Calculated properties

compound, space group, method, states at the Fermi level per eV per atom of its element (Tl 6s), states at the Fermi level per eV per atom of its element (Tl 6p), states at the Fermi level per eV per atom of its element (Co 3d), states at the Fermi level per eV per atom of its element (Ac 6d), states at the Fermi level per eV per atom of its element (Ac 5f), states at the Fermi level per eV per atom of its element (F 2p)
Tl₂Co₃AcF₁₂, No. 148, r2SCAN+U, 0.065, 0.014, 1.20, 0.004, 0.001, 0.059